Calculated properties

Q: What does r²SCAN+U give for BiNiO₄ [I4₁md, No. 109]?
A: The bulk modulus is 146 GPa.

Q: What does EAM (force field) give for TiNi₅ [F4̄3m, No. 216]?
A: The bulk modulus is 134 GPa.

Q: What does MACE-MPA-0 (machine-learned potential) give for NbRhAl₂ [P4/mmm, No. 123]?
A: The bulk modulus is 177 GPa.

Q: What does r²SCAN give for SrCoZn3 [Pm-3m]?
A: The bulk modulus is 65 GPa.

Q: What does r²SCAN give for Hf₂CuAs₄ [P4̄m2, No. 115]?
A: The bulk modulus is 116 GPa.

Task: estimate the r²SCAN result for MnCuAs [Pnma, No. 62].
Answer: bulk modulus 94 GPa

Task: estimate the r²SCAN+U result for MgMnGe₂O₆ [P3̄m1, No. 164].
Answer: bulk modulus 171 GPa

Q: What does r²SCAN give for La₂InSbO₇ [Imma, No. 74]?
A: The bulk modulus is 164 GPa.